| compound | symmetry | theory | result |
|---|---|---|---|
| rutile VO2 | - | r2SCAN+U | in-plane (ab) electron effective mass 0.79 m_0; electron effective mass along [001] 1.3 m_0 |
| Ba2Pa2O7 | Imma | r²SCAN | electron effective mass along [001] 3.8 m_0; m_e*[100] 9.9 m_0; electron effective mass along b 24 m_0 |
| Tl3UF8 | I4/mmm | r2SCAN+U | in-plane (ab) electron effective mass 34 m_0; electron effective mass along [001] 48 m_0 |
| Na4Y3BiO8 | R-3m | r²SCAN | in-plane (ab) electron effective mass 2.2 m_0; electron effective mass along [001] 7.4 m_0 |
| KNiPdBr6 | C2 | r2SCAN+U+rVV10 | electron effective mass along b 2.7 m_0; m_e* (⊥ bc) 15 m_0 |
| Mg2In2S5 | R3m | r2SCAN+rVV10 | in-plane (ab) electron effective mass 0.25 m_0; electron effective mass along [001] 0.31 m_0 |
| Sr2CaMoN4 | Pmn21 | r²SCAN | m_e*[100] 1.5 m_0; electron effective mass along [001] 2.7 m_0; electron effective mass along b 3.2 m_0 |
| RbLuBeSe3 | Cmcm | r2SCAN+rVV10 | m_e*[100] 0.26 m_0; electron effective mass along b 1.1 m_0; electron effective mass along [001] 1.1 m_0 |
| Ca2TiO4 | Pnma | r²SCAN | electron effective mass along [001] 1.2 m_0; m_e*[100] 1.2 m_0; electron effective mass along b 1.2 m_0 |
| Ba2Cu(BO3)2 | C2/m | r²SCAN | electron effective mass along b 1.5 m_0 |
| CaHfTeO6 | P-31c | r²SCAN | in-plane (ab) electron effective mass 0.56 m_0; electron effective mass along [001] 1.8 m_0 |
| CaMg5(CO3)(PO4)3(OH) | P-1 | r2SCAN+rVV10 | effective electron mass at 15° to the ab-plane normal 0.52 m_0; electron effective mass along an axis tilted 24 degrees from [110] 0.56 m_0; electron effective mass along an axis tilted 16 degrees from [1−10] 0.60 m_0 |
| Li2GeSe3 | Cc | r²SCAN | effective mass of electrons at an angle of 14° to the crystallographic c axis 0.26 m_0; m_e* (14° from a*) 0.92 m_0; electron effective mass along b 3.9 m_0 |
| BaAg2F8 | I-4 | r²SCAN | in-plane (ab) electron effective mass 11 m_0; electron effective mass along [001] 49 m_0 |
| LiBaAgGeS4 | I-4 | r²SCAN | in-plane (ab) electron effective mass 0.52 m_0; electron effective mass along [001] 0.43 m_0 |
| HgGaAlSe2S2 | C2 | r2SCAN+rVV10 | effective electron mass at 9° to the ab-plane normal 0.16 m_0; effective electron mass at 9° to the a direction 0.19 m_0; electron effective mass along b 0.32 m_0 |
| RuAsSe | P21 | r²SCAN | electron effective mass along b 0.71 m_0; effective electron mass at 4° to the ab-plane normal 1.5 m_0; effective electron mass at 4° to the a direction 1.7 m_0 |
| K2PaU2Se6 | C2/m | r2SCAN+rVV10 | electron effective mass along b 0.60 m_0; effective electron mass at 4° to the a direction 0.66 m_0; effective electron mass at 4° to the ab-plane normal 1.2 m_0 |
| thiourea (CH4N2S) | Pnma | r2SCAN+rVV10 | electron effective mass along [001] 0.99 m_0; electron effective mass along b 1.5 m_0; m_e*[100] 4.1 m_0 |
| LaAt3 | Cmcm | r2SCAN+rVV10 | m_e*[100] 1.1 m_0; electron effective mass along [001] 1.3 m_0; electron effective mass along b 2.0 m_0 |
| Rb2MoO2S2 | C2/c | r2SCAN+rVV10 | electron effective mass along [001] 0.83 m_0; electron effective mass along b 1.3 m_0 |
| Fr5TlF6 | C2/m | r²SCAN | effective mass of electrons at an angle of 7° to the crystallographic c axis 1.7 m_0; electron effective mass along b 2.0 m_0; m_e* (7° from a*) 2.6 m_0 |
| Mg2SBr2 | P-3m1 | r2SCAN+rVV10 | in-plane (ab) electron effective mass 0.37 m_0; electron effective mass along [001] 1.0 m_0 |
| MnAlO(PO4) | P21/c | r2SCAN+U | effective mass of electrons at an angle of 6° to the crystallographic c axis 0.51 m_0; electron effective mass along b 0.53 m_0; m_e* (6° from a*) 0.54 m_0 |
| Ag2Se2O7 | C2/m | r²SCAN | m_e* (13° from a*) 0.37 m_0; effective mass of electrons at an angle of 13° to the crystallographic c axis 0.46 m_0; electron effective mass along b 0.47 m_0 |
| LuMnF6 | I4/mmm | r2SCAN+U | in-plane (ab) electron effective mass 1.1 m_0 |
| Cs3Pr2ScSe6 | C2/m | r2SCAN+rVV10 | effective electron mass at 6° to the ab-plane normal 0.69 m_0; conduction-band effective mass normal to that direction 0.50 m_0 |
| ZnCoPu2O8 | Cmmm | r2SCAN+U | electron effective mass along [001] 1.3 m_0; electron effective mass along b 9.9 m_0 |
| SrHf4N6 | Cmcm | r²SCAN | m_e*[100] 0.35 m_0; electron effective mass along b 1.1 m_0; electron effective mass along [001] 1.7 m_0 |
| Rb3HgCl5 | I4/mcm | r2SCAN+rVV10 | in-plane (ab) electron effective mass 0.86 m_0; electron effective mass along [001] 0.80 m_0 |
| RbK2Au3As2 | R-3m | r2SCAN+rVV10 | in-plane (ab) electron effective mass 0.17 m_0; electron effective mass along [001] 1.0 m_0 |
| AgVF6 | R-3m | r²SCAN | in-plane (ab) electron effective mass 13 m_0; electron effective mass along [001] 16 m_0 |